Formula, Symmetry, Case, Method, Remark, Result, experimental value
Sr6CdSn(BO3)6, R-3, -, r²SCAN, -, average QTAIM charge of Sr 1.66 e; average QTAIM charge of Cd 1.37 e; average QTAIM charge of Sn 2.61 e; average QTAIM charge of B 2.40 e; average QTAIM charge of O -1.57 e, -
Co2SrF6, P-31m, -, r²SCAN+U, -, formation enthalpy -2.97 eV/atom, -
BaSi6N8, Imm2, holes, r²SCAN with spin–orbit coupling, -, thermopower S with 1e+18 carriers/cm³ at 600 K 755 uV/K; thermopower S with 1e+19 carriers/cm³ at 600 K 556 uV/K; thermopower S with 1e+20 carriers/cm³ at 600 K 359 uV/K; thermopower S with 1e+21 carriers/cm³ at 600 K 168 uV/K, -
vacancy-ordered double perovskite Cs2TeI6, -, Ba-for-Cs substitution, r²SCAN+rVV10 with HSE06 band edges, further charges may be stable, no-phonon line energy for hole trapping by the defect in charge state 0 1.44 eV; relaxation energy for hole capture in charge state 0 0.59 eV; average vibrational quantum for hole capture by a center of charge 0 10 meV; lower bound on the electron–phonon coupling strength (Huang–Rhys S) for hole capture at defect charge 0 61.4; classical nonradiative hole-trapping barrier (defect charge 0 before capture) 0.31 eV; luminescence band maximum for radiative capture of a hole by the defect with charge 0 0.85 eV, -
YSc2Cu, Cmcm, -, r²SCAN, -, principal EFG component V_zz at the Cu site -4.48 ×10²¹ V/m²; copper electric field gradient (EFG) asymmetry parameter 0.04; Cu NQCC (absolute value) 23.8 MHz; max. NQR freq. (Cu) 11.9 MHz, -
AlPtCoMn, F-43m, -, HSE06, -, lowest zone-center optical phonon frequency (negative if imaginary) 174.0 cm-1, -
Ni3PdSc4, R-3m, "biaxial ε_∥ = -3%, (0001) plane", r²SCAN, -, density of electronic states g(E) within roughly 0.2 eV on either side of the Fermi level 0.642 states/eV per atom; strain-induced change in total energy 18.46 meV/atom; average in-plane stress (tensile positive) -5.974 GPa, -
ordered Ga0.4Al0.6N, R3m, "biaxial ε_∥ = -2.4%, (0001) plane", PET-OMAD-S (machine-learned potential), -, atomic volume 10.4 Å^3/atom, -
InMoO4, Cmmm, "(111) surface, ending in O over O and InMo", r²SCAN+U, -, outward relaxation of surface O atoms relative to the slab center -0.12 Å, -
a-Si18.7Al9.9Ba9.5O61.8, -, -, r²SCAN+rVV10, a learned potential made the glass; this method failed its lab check; its conductivities tend to be low, Allen-Feldman thermal conductivity at room temperature 0.661 W/(m·K); thermal diffusivity at room temperature 0.361 mm²/s, -
ordered In0.2Ga0.8N, Cm, -, HSE06, -, theoretical E_g^dir 2.260 eV, "In0.2Ga0.8N (alloy, P63mc): band gap = 2.4 eV (film, 298 K, n-type, corrected for Fermi energy using interpolated electron mass, resonant Raman scattering)"
"TiO2 (100) [P42/mnm] with a Ni3P (100) overlayer, lattice match 2", -, -, r²SCAN+rVV10, -, minimum distance across the interface d_min 1.82 Å; interface dipole -0.693 eV, -
NpRbCl6, P-31c, -, r²SCAN+U, -, distance to the convex hull 29 meV/atom; density ρ 3.24 g/cm^3, -
SnRb2H5F, I4mm, -, r²SCAN, -, atomic volume 17.5 Å^3/atom, -
Rh4Ca3Si4, I-43m, -, r²SCAN, -, reflectance (λ = 450 nm) 44 %; reflectance (λ = 550 nm) 45 %; reflectance (λ = 633 nm) 42 %; reflectance (λ = 650 nm) 44 %, -
B4O5S, C2, -, r²SCAN+rVV10, -, shear modulus G 25 GPa; Young modulus 61 GPa, -